Ba2IO6Rb (No. 148) by r²SCAN → calculated least direct gap with spin-orbit coupling 3.89 eV
AlIn2N4Sc (No. 12) by PET-OMat-S (machine-learned potential) → lowest optical phonon at the zone centre (negative if imaginary) 123.3 cm⁻¹
In2SeTe3Zn (No. 1) by r2SCAN and r2SCAN+rVV10 → highest polar longitudinal frequency 213 cm-1
ordered Hf0.25Zr0.75F2 (No. 160) by rVV10 → bulk modulus 57 GPa
CeFeRhSi2 (No. 119) by r²SCAN → mean Bader charge (Ce) 1.54 e, mean Bader charge (Fe) -0.15 e, mean Bader charge (Rh) -1.26 e, mean Bader charge (Si) -0.07 e
Nb2Ni3P4 (No. 164) by r2SCAN+rVV10 → energy of formation -0.7 eV/atom
AgGaTe2 (I-42d) by an optimally tuned hybrid with spin-orbit coupling → calculated band gap 1.1 eV; vs measured: band gap 1.32 eV (chalcopyrite, direct)
Ag6PdY2 (No. 12) by r²SCAN → volume 19 Å³/atom